## rhombohedral Sn₂Pd₄YLa in R3̄m, rhombohedral
r²SCAN results
volume per atom: 21 A^3/atom

## monoclinic CoGe₁₃Si₁₇P in Pm, monoclinic
r²SCAN results
volume per atom: 21 A^3/atom